First-principles data

compound & symmetry & case & theory & remark & result \\
\hline
praseodymium ruthenium phosphide (PrRu₂P₂) & #139 & - & DFT-r2SCAN & - & Pr RMS displacement per axis at 298 K 0.088 angstrom; Ru RMS displacement per axis at 298 K 0.082 angstrom; P RMS displacement per axis at 298 K 0.085 angstrom \\
K$_{5}$MnCl$_{8}$ & Cmmm, No. 65 & - & r2SCAN+U+rVV10 & - & effective hole mass parallel to b 25 m_0 \\
BaHoFe$_{4}$O$_{7}$ & P1, No. 1 & - & DFT-HSE06 & 4f moments left out & largest magnitude of the magnetisation integrated over one Fe-centred atomic sphere 3.76 μB; largest magnitude of the magnetisation integrated over one O-centred atomic sphere 0.22 μB \\
Sn$_{2}$PtS$_{2}$Se$_{4}$ & P3m1, No. 156 & neutral missing S atom (next to 3 Sn), 36 atoms per supercell, pure elements as reference & rev-vdW-DF2 & doubtful: it includes the strain energy of another functional's geometry & E$_{form}$ 1.42 eV \\